{"formula": "Cr2O3", "sg": "R-3c", "xc": "r2SCAN+U", "volume of the unit cell (hexagonal axes, Z = 6) [Å³]": 291.3, "volume per atom [Å³]": 9.710}